First-principles data

Q: What does r²SCAN give for LiSc₄AlS₈ (space group F4̄3m)?
A: The unit-cell volume (Z = 4) is 1160 Å³.

Task: estimate the r²SCAN result for Ba₈Sr₇Eu(O₂)₁₆ (space group P1).
Answer: unit-cell volume 753.6 Å³, number of formula units Z 1 and volume per atom 15.70 Å³

Task: estimate the DFT-LDA result for AgCo₅Sn₂ (space group Pm).
Answer: unit-cell volume (8 atoms) 102.6 Å³ and volume per atom 12.83 Å³

Task: estimate the r²SCAN result for Eu2C6HS (space group R3m).
Answer: unit-cell volume (hexagonal axes, 30 atoms) 392.1 Å³